Calculated properties

## CrVO4-type InPO4 (Cmcm)
DFT (r2SCAN) results
C44: 61.8 GPa
C55: 73.0 GPa
C66: 45.6 GPa

## GaN covered by a-Ca0.7Al0.3O0.99N0.11
r2SCAN with hybrid band edges results
remark: a learned potential made the glass
valence band offset (barrier for holes): 0.115 eV

## monoclinic intermetallic Mg4Ga5 (C2/m)
DFT (r2SCAN) results
4s-projected local density of states at the Fermi level per eV per gallium atom: 0.088
4p-projected local density of states at the Fermi level per eV per gallium atom: 0.33

## B1 MgSe
DFT (r2SCAN) results
remark: without LO-TO splitting
ω_max(Γ): 182 cm^-1

## I4/mcm Hf2Ge(101) on Fm-3m PbSe(100)
r2SCAN+rVV10 results
remark: this method failed a lab check: work of separation
interfacial work of separation: 1.85 J/m^2

## orthorhombic CsEuSiS4 (P212121)
hybrid DFT (HSE06) results
calculated minimum direct band gap: 1.10 eV

## Ta5VPt2 (P-4m2)
MACE-MPA-0 (machine-learned potential) results
bulk elastic modulus: 280 GPa

## BiMnVO5 (P-1)
r2SCAN+U results
bulk elastic modulus: 54 GPa

## monoclinic LuNbO4 (lutetium niobium oxide) (P2/c), Zr substitutional on Lu, in the growth that favours it most
r2SCAN with HSE06 band edges results
remark: further charges may be stable
charge-state +1 formation energy (EF at the VB maximum): -3.73 eV
charge-state 0 formation energy (EF at the VB maximum): 0.35 eV

## orthorhombic intermetallic Pd6CuZn2 (Fmmm)
DFT (r2SCAN) results
plasma frequency ωp: 6.06 eV
root-mean-square Fermi velocity: 7.25 ×10⁵ m/s
product of resistivity and mean free path: 10.6 ×10⁻¹⁶ Ω m²
plasma frequency along the direction where it is lowest: 5.98 eV
largest principal plasma frequency: 6.12 eV
ρλ along the most favorable axis: 9.97 ×10⁻¹⁶ Ω m²

## tetragonal ZrTe (zirconium telluride) (P4/nmm)
r2SCAN+rVV10 results
average volume of zirconium atoms by Bader partitioning: 17.6 Å3
average volume of tellurium atoms by Bader partitioning: 32.9 Å3

## 3R-MoS2
r2SCAN+rVV10 shifted to the HSE06 gap results
calculated absorption onset relative to the band gap: 0.72 eV
direct optical absorption onset E_onset at 10 μm⁻¹: 2.15 eV
direct absorption coefficient at 589 nm: 0.00 per μm
maximum theoretical PV efficiency for a 0.5-micrometer-thick absorber (direct absorption only): 11.8 %